Computed values

r2SCAN+U run on NaCaCeF6 in No. 143 finished: E(next same-spin CB) − E(lowest CB) = 0.04 eV, hole density-of-states effective mass = 46 m_e, effective DOS Nv (T = 300 K) = 7.8e+21 cm⁻³